Simulation summary

compound; symmetry; case; functional; remark; result
SnSe₂ (stannic selenide); Fd3̄m, #227; holes in the valence band; r²SCAN + SOC; The undoped crystal's own electrons and holes change the coefficient by 10 μV/K or more up to 10¹⁹ per cm³ at 600 K and up to 10²⁰ at 900 K, and the second set's often at heavier doping and lower temperature too. Those values, of which some even have their sign reversed, hang on the gap, and on giving electrons and holes the same relaxation time. r2SCAN usually makes a gap too narrow. HSE06 gives these bands a gap of 0.92 eV; "thermopower S with 1e+18 carriers/cm³ at 900 K -155 μV K⁻¹; thermopower S with 1e+19 carriers/cm³ at 900 K 0 μV K⁻¹; thermopower S with 1e+20 carriers/cm³ at 900 K 388 μV K⁻¹; thermopower S with 1e+21 carriers/cm³ at 900 K 227 μV K⁻¹"
RbLaO2; R-3m; holes; r²SCAN + SOC; -; "thermopower S with 1e+18 carriers/cm³ at 900 K 863 μV K⁻¹; thermopower S with 1e+19 carriers/cm³ at 900 K 665 μV K⁻¹; thermopower S with 1e+20 carriers/cm³ at 900 K 467 μV K⁻¹; thermopower S with 1e+21 carriers/cm³ at 900 K 272 μV K⁻¹"
Ti₂Ga₂O₇; P2₁/c, #14; holes in the valence band; HSE06 + SOC; -; "thermopower S with 1e+18 carriers/cm³ at 900 K 750 μV K⁻¹; thermopower S with 1e+19 carriers/cm³ at 900 K 552 μV K⁻¹; thermopower S with 1e+20 carriers/cm³ at 900 K 355 μV K⁻¹; thermopower S with 1e+21 carriers/cm³ at 900 K 169 μV K⁻¹"
Zn₄KP₃; R3̄m, #166; conduction electrons; r²SCAN + SOC; The undoped crystal's own electrons and holes change the coefficient by 10 μV/K or more up to 10¹⁸ per cm³ at 600 K and up to 10¹⁹ at 900 K, and the second set's often at heavier doping and lower temperature too. Those values hang on the gap, and on giving electrons and holes the same relaxation time. r2SCAN usually makes a gap too narrow. HSE06 gives these bands a gap of 1.17 eV; "thermopower S with 1e+18 carriers/cm³ at 900 K -284 μV K⁻¹; thermopower S with 1e+19 carriers/cm³ at 900 K -461 μV K⁻¹; thermopower S with 1e+20 carriers/cm³ at 900 K -295 μV K⁻¹; thermopower S with 1e+21 carriers/cm³ at 900 K -100 μV K⁻¹"
CuK₂P; Cmcm, #63; holes in the valence band; HSE06 + SOC; -; "thermopower S with 1e+18 carriers/cm³ at 900 K 787 μV K⁻¹; thermopower S with 1e+19 carriers/cm³ at 900 K 589 μV K⁻¹; thermopower S with 1e+20 carriers/cm³ at 900 K 392 μV K⁻¹; thermopower S with 1e+21 carriers/cm³ at 900 K 204 μV K⁻¹"
InMg₂AgSe₄; Cm, #8; holes in the valence band; r²SCAN + SOC; The undoped crystal's own electrons and holes change the coefficient by 10 μV/K or more up to 10¹⁸ per cm³ at 600 K and up to 10¹⁹ at 900 K, and the second set's often at heavier doping and lower temperature too. Those values, of which some even have their sign reversed, hang on the gap, and on giving electrons and holes the same relaxation time. r2SCAN usually makes a gap too narrow. HSE06 gives these bands a gap of 1.15 eV; "thermopower S with 1e+18 carriers/cm³ at 900 K -114 μV K⁻¹; thermopower S with 1e+19 carriers/cm³ at 900 K 410 μV K⁻¹; thermopower S with 1e+20 carriers/cm³ at 900 K 289 μV K⁻¹; thermopower S with 1e+21 carriers/cm³ at 900 K 95 μV K⁻¹"
Pt₂CsSe₃; R3̄m, #166; conduction electrons; HSE06 + SOC; -; "thermopower S with 1e+18 carriers/cm³ at 900 K -636 μV K⁻¹; thermopower S with 1e+19 carriers/cm³ at 900 K -438 μV K⁻¹; thermopower S with 1e+20 carriers/cm³ at 900 K -245 μV K⁻¹; thermopower S with 1e+21 carriers/cm³ at 900 K -80 μV K⁻¹"
ordered In₀.₁₂₅Ga₀.₈₇₅N; Cm, #8; holes in the valence band; r²SCAN + SOC; -; "thermopower S with 1e+18 carriers/cm³ at 900 K 773 μV K⁻¹; thermopower S with 1e+19 carriers/cm³ at 900 K 575 μV K⁻¹; thermopower S with 1e+20 carriers/cm³ at 900 K 378 μV K⁻¹; thermopower S with 1e+21 carriers/cm³ at 900 K 190 μV K⁻¹"
NbSiSb; P4/nmm; electrons; HSE06 + SOC; -; "thermopower S with 1e+18 carriers/cm³ at 900 K -13 μV K⁻¹; thermopower S with 1e+19 carriers/cm³ at 900 K -13 μV K⁻¹; thermopower S with 1e+20 carriers/cm³ at 900 K -13 μV K⁻¹; thermopower S with 1e+21 carriers/cm³ at 900 K -14 μV K⁻¹"
PtBaAs; P2₁3, #198; holes in the valence band; HSE06 + SOC; -; "thermopower S with 1e+18 carriers/cm³ at 900 K -4 μV K⁻¹; thermopower S with 1e+19 carriers/cm³ at 900 K -3 μV K⁻¹; thermopower S with 1e+20 carriers/cm³ at 900 K -1 μV K⁻¹; thermopower S with 1e+21 carriers/cm³ at 900 K 16 μV K⁻¹"
orthorhombic SrSnO3; Pnma; holes; r²SCAN + SOC; -; "thermopower S with 1e+18 carriers/cm³ at 900 K 821 μV K⁻¹; thermopower S with 1e+19 carriers/cm³ at 900 K 623 μV K⁻¹; thermopower S with 1e+20 carriers/cm³ at 900 K 425 μV K⁻¹; thermopower S with 1e+21 carriers/cm³ at 900 K 231 μV K⁻¹"
ordered Mg₀.₅Hg₀.₅Se; P3m1, #156; holes in the valence band; HSE06 + SOC; -; "thermopower S with 1e+18 carriers/cm³ at 900 K 639 μV K⁻¹; thermopower S with 1e+19 carriers/cm³ at 900 K 455 μV K⁻¹; thermopower S with 1e+20 carriers/cm³ at 900 K 267 μV K⁻¹; thermopower S with 1e+21 carriers/cm³ at 900 K 114 μV K⁻¹"
CsBrF₆ (cesium hexafluorobromate(V)); R3̄, #148; holes in the valence band; HSE06 + SOC; The holes are so heavy that they may hop rather than move in bands, which the calculation assumes; "thermopower S with 1e+18 carriers/cm³ at 900 K 835 μV K⁻¹; thermopower S with 1e+19 carriers/cm³ at 900 K 637 μV K⁻¹; thermopower S with 1e+20 carriers/cm³ at 900 K 438 μV K⁻¹; thermopower S with 1e+21 carriers/cm³ at 900 K 236 μV K⁻¹"
benitoite-type barium zirconium trisilicate; -; holes in the valence band; r²SCAN + SOC; -; "thermopower S with 1e+18 carriers/cm³ at 900 K 797 μV K⁻¹; thermopower S with 1e+19 carriers/cm³ at 900 K 598 μV K⁻¹; thermopower S with 1e+20 carriers/cm³ at 900 K 400 μV K⁻¹; thermopower S with 1e+21 carriers/cm³ at 900 K 201 μV K⁻¹"
LiLa2VO6; P-1; electrons; HSE06 + SOC; The electrons are so heavy that they may hop rather than move in bands, which the calculation assumes; "thermopower S with 1e+18 carriers/cm³ at 900 K -840 μV K⁻¹; thermopower S with 1e+19 carriers/cm³ at 900 K -641 μV K⁻¹; thermopower S with 1e+20 carriers/cm³ at 900 K -443 μV K⁻¹; thermopower S with 1e+21 carriers/cm³ at 900 K -242 μV K⁻¹"
ordered Mg₀.₅Zn₀.₅Te; Pmn2₁, #31; conduction electrons; r²SCAN + SOC; -; "thermopower S with 1e+18 carriers/cm³ at 900 K -576 μV K⁻¹; thermopower S with 1e+19 carriers/cm³ at 900 K -382 μV K⁻¹; thermopower S with 1e+20 carriers/cm³ at 900 K -211 μV K⁻¹; thermopower S with 1e+21 carriers/cm³ at 900 K -106 μV K⁻¹"
ThCr2B6; Immm; holes; r²SCAN + SOC; The undoped crystal's own electrons and holes change the coefficient by 10 μV/K or more up to 10²¹ per cm³ at 300 K, up to 10²¹ at 600 K and up to 10²¹ at 900 K, and the second set's often at heavier doping and lower temperature too. Those values hang on the overlap, and on giving electrons and holes the same relaxation time. r2SCAN can close a real gap; "thermopower S with 1e+18 carriers/cm³ at 900 K 15 μV K⁻¹; thermopower S with 1e+19 carriers/cm³ at 900 K 15 μV K⁻¹; thermopower S with 1e+20 carriers/cm³ at 900 K 15 μV K⁻¹; thermopower S with 1e+21 carriers/cm³ at 900 K 17 μV K⁻¹"
BiInO₃ (bismuth indate); Pcca, #54; conduction electrons; r²SCAN + SOC; -; "thermopower S with 1e+18 carriers/cm³ at 900 K -503 μV K⁻¹; thermopower S with 1e+19 carriers/cm³ at 900 K -308 μV K⁻¹; thermopower S with 1e+20 carriers/cm³ at 900 K -134 μV K⁻¹"
PbB4O7; Pmn21; holes; HSE06 + SOC; -; "thermopower S with 1e+18 carriers/cm³ at 900 K 738 μV K⁻¹; thermopower S with 1e+19 carriers/cm³ at 900 K 540 μV K⁻¹; thermopower S with 1e+20 carriers/cm³ at 900 K 344 μV K⁻¹; thermopower S with 1e+21 carriers/cm³ at 900 K 170 μV K⁻¹"
Ge₂SiS₆; Ibam, #72; conduction electrons; r²SCAN + SOC; -; "thermopower S with 1e+18 carriers/cm³ at 900 K -699 μV K⁻¹; thermopower S with 1e+19 carriers/cm³ at 900 K -501 μV K⁻¹; thermopower S with 1e+20 carriers/cm³ at 900 K -304 μV K⁻¹; thermopower S with 1e+21 carriers/cm³ at 900 K -120 μV K⁻¹"
ordered GeTe₀.₂Se₀.₈; C2/m, #12; holes in the valence band; HSE06 + SOC; -; "thermopower S with 1e+18 carriers/cm³ at 900 K 137 μV K⁻¹; thermopower S with 1e+19 carriers/cm³ at 900 K 237 μV K⁻¹; thermopower S with 1e+20 carriers/cm³ at 900 K 161 μV K⁻¹"
wurtzite-stannite SnHgAg₂Se₄; -; holes in the valence band; r²SCAN + SOC; The undoped crystal's own electrons and holes change the coefficient by 10 μV/K or more up to 10¹⁹ per cm³ at 300 K, up to 10²⁰ at 600 K and up to 10²⁰ at 900 K, and the second set's often at heavier doping and lower temperature too. Those values, of which some even have their sign reversed, hang on the gap, and on giving electrons and holes the same relaxation time. r2SCAN usually makes a gap too narrow. HSE06 gives these bands a gap of 0.41 eV; "thermopower S with 1e+18 carriers/cm³ at 900 K -56 μV K⁻¹; thermopower S with 1e+19 carriers/cm³ at 900 K -26 μV K⁻¹; thermopower S with 1e+20 carriers/cm³ at 900 K 163 μV K⁻¹; thermopower S with 1e+21 carriers/cm³ at 900 K 127 μV K⁻¹"
Ba₃SiO₅ (tribarium silicate); I4/mcm, #140; conduction electrons; r²SCAN + SOC; -; "thermopower S with 1e+18 carriers/cm³ at 900 K -762 μV K⁻¹; thermopower S with 1e+19 carriers/cm³ at 900 K -564 μV K⁻¹; thermopower S with 1e+20 carriers/cm³ at 900 K -365 μV K⁻¹; thermopower S with 1e+21 carriers/cm³ at 900 K -164 μV K⁻¹"
ZrMg₆O₈; Fm3̄m, #225; holes in the valence band; HSE06 + SOC; -; "thermopower S with 1e+18 carriers/cm³ at 900 K 875 μV K⁻¹; thermopower S with 1e+19 carriers/cm³ at 900 K 676 μV K⁻¹; thermopower S with 1e+20 carriers/cm³ at 900 K 478 μV K⁻¹; thermopower S with 1e+21 carriers/cm³ at 900 K 278 μV K⁻¹"